DFT results

At the r2SCAN + spin-orbit coupling level, free carriers (electrons) in La2AlN3 [C2/c] shows a thermopower at 600 K for a doping level of 1e+18 cm⁻³ of -663 uV/K, a thermopower at 600 K for a doping level of 1e+19 cm⁻³ of -465 uV/K, a thermopower at 600 K for a doping level of 1e+20 cm⁻³ of -271 uV/K and a thermopower at 600 K for a doping level of 1e+21 cm⁻³ of -104 uV/K.
At the r²SCAN level, ScIr2Ga2 [P4/mbm] shows a Fermi-level density of states g(EF) in the presence of SOC of 0.41 per eV per atom.